First-principles data

formula & space group & theory & result & experimental value \\
\hline
MgAl$_2$VO$_6$ & P1 & r2SCAN+U & C$_V$ at 50 K 6 J/(mol K); C$_V$ at 100 K 39 J/(mol K); C$_V$ at 200 K 119 J/(mol K); C$_V$ at 298 K 170 J/(mol K); C$_V$ at 600 K 224 J/(mol K); C$_V$ at 1000 K 240 J/(mol K) & - \\
wurtzite ZnSe & P63mc & LDA & third-law entropy at 298.15 K 71.14 J/(mol K) & ZnSe (F-43m): standard entropy = 16.8 cal/(mol K) (298 K) \\